Computed values

[r²SCAN] Sr2ThCu2S5 in C2/m, #12: lowest optical phonon at the zone centre (negative if imaginary) = 54.80 cm⁻¹
[GGA-PBEsol] TiAg2 in P6/mmm, #191: lowest optical phonon at the zone centre (negative if imaginary) = 18.16 cm⁻¹
[r²SCAN] LaCu2InO4 in P-3m1, #164, (0001) biaxial strain, ε = +1.5%: lowest optical phonon at the zone centre (negative if imaginary) = 29.44 cm⁻¹
[MACE-MPA-0 (machine-learned potential)] BaSc2O2 in I4/mmm, #139: lowest optical phonon at the zone centre (negative if imaginary) = -31.24 cm⁻¹
[r²SCAN] Sr2AsI in R-3m, #166, uniaxially strained by +3% along [1-100], zero transverse strain: lowest optical phonon at the zone centre (negative if imaginary) = 49.23 cm⁻¹
[GGA-PBEsol] LaYPdCu in Amm2, #38: lowest optical phonon at the zone centre (negative if imaginary) = 79.89 cm⁻¹, electron-phonon coupling constant λ = 0.488, electrons' mean free path at 300 K = 3.908 nm
[GGA-PBEsol] Mg2Zr3O8 in C2/m, #12: lowest optical phonon at the zone centre (negative if imaginary) = 94.98 cm⁻¹, mean electronic relative permittivity = 4.077, long-wavelength refractive index (mean over directions) = 2.019
[HSE06] ZnLaScCd in F-43m: lowest optical phonon at the zone centre (negative if imaginary) = 90.25 cm⁻¹
[LDA] La2Te2HF in P-6m2: lowest optical phonon at the zone centre (negative if imaginary) = 86.25 cm⁻¹
[HSE06] ordered FrBa0.5Sr0.5F3 in Fm-3m, #225, (111) biaxial strain, ε = +1%: lowest optical phonon at the zone centre (negative if imaginary) = -60.89 cm⁻¹
[HSE06] K2GaYO4 in P2/m (remark: doubtful: two programs disagree under PBEsol): lowest optical phonon at the zone centre (negative if imaginary) = -51.57 cm⁻¹
[r²SCAN] NbIrSn in F-43m: lowest optical phonon at the zone centre (negative if imaginary) = 189.4 cm⁻¹, mean lattice thermal conductivity at 300 K = 20.80 W/(m K), mean lattice thermal conductivity at 300 K with a single isotope of each element = 21.35 W/(m K)
[HSE06] BaIrGe in P4/nmm, #129, (001) biaxial strain, ε = +3% (remark: doubtful: it relaxed to a cell whose proportions differ from the given one's by over 8%): lowest optical phonon at the zone centre (negative if imaginary) = 64.66 cm⁻¹
[HISS] delafossite CuInO2 in R-3m, +1.2% shear strain between [11-20] and [1-100]: lowest optical phonon at the zone centre (negative if imaginary) = 128.5 cm⁻¹
[PET-OMAD-S (machine-learned potential)] Rb2TlKH4 in Cmmm, #65: lowest optical phonon at the zone centre (negative if imaginary) = -216.2 cm⁻¹
[SevenNet-l3i5 (machine-learned potential)] YRh2Zn3 in P6/mmm: lowest optical phonon at the zone centre (negative if imaginary) = 62.06 cm⁻¹